Calculated properties

KNaMoO2F4 (space group P4/nmm) by r²SCAN + SOC (remark: The holes are so heavy that they may hop rather than move in bands, which the calculation assumes) -> relaxation-time-normalized electrical conductivity of the undoped crystal at 900 K 3.5e-05 ×10¹⁸ per Ω m s